According to r2SCAN+rVV10, C$_{13}$H$_{10}$I$_{2}$N$_{2}$O (space group C2/c, No. 15) has a zz component of the O electric-field-gradient tensor in its principal axis system of -12.7 ×10²¹ V/m², an O quadrupolar asymmetry parameter η$_{Q}$ of 0.81, an absolute value of eQV_zz/h at the oxygen nucleus of 7.84 MHz, a highest pure quadrupole resonance frequency of oxygen of 2.14 MHz, a zz component of the N electric-field-gradient tensor in its principal axis system of -8.89 ×10²¹ V/m² and a N quadrupolar asymmetry parameter η$_{Q}$ of 0.29. At the r2SCAN+rVV10 level, Im-3m Ta(110) on R32 Ga7Te10(01-12) shows a smallest cross-interface atomic separation of 2.61 Å and an interfacial dipole of -0.19 eV.